Calculations on Mn2Au3Ni3 (space group #115) with DFT (PBE) yield a unit cell volume of 114.1 Å³ and a number of atoms in the cell of 8.

With DFT-LDA, we obtain for ZrSSe (space group P3m1) a unit cell volume (Z = 1) of 66.50 Å³.

Calculations on Mg2Co3Si (space group #166) with r2SCAN meta-GGA yield a unit cell volume (hexagonal axes, Z = 3) of 238.3 Å³.

With MS-B86bl, we obtain for C15 TaV2 (space group Fd-3m) a unit cell volume (24 atoms) of 357.7 Å³.

Calculations on GeSb2S4 (space group #119) with DFT-LDA yield a unit cell volume of 309.2 Å³ and a number of atoms in the cell of 14.

Calculations on WVO4 (space group #44) with HSE06 hybrid DFT (remark: doubtful) yield a unit cell volume (Z = 2) of 217.2 Å³.

Calculations on rock-salt lanthanum monosulfide with DFT (PBEsol) yield a unit cell volume (8 atoms) of 196.0 Å³ and a volume per atom of 24.50 Å³.

Calculations on Nd3Ni6Al2 (space group #229) with DFT (PBE) yield a unit cell volume of 746.2 Å³ and a number of atoms in the cell of 44.